Simulation summary

| Formula | Symmetry | Theory | Effective LO phonon energy ħω_LO [meV] |
|---|---|---|---|
| Sr3B2S6 | C2/c | DFT-r2SCAN | 29 |